Simulation summary

formula & space group & theory & compression modulus [GPa] \\
\hline
hexagonal TiZnGa & No. 194 & DFT-PBEsol & 125 \\
orthorhombic Mg$_3$IrCu & No. 63 & DFT-r2SCAN & 76 \\